First-principles data

crystal, space group, case, method, remark, result
LuRhPtAu, No. 47, keeping the ScRhPtAu lattice, r2SCAN meta-GGA, -, electronic DOS in a window of about ±0.2 eV centered on the Fermi energy 0.679 states/eV per atom; average electron speed at the Fermi level 3.788 10⁵ m/s
TiMn2, I4/mmm, -, HSE06 hybrid DFT, without LO-TO splitting, highest-frequency Γ mode without LO–TO splitting 376 cm-1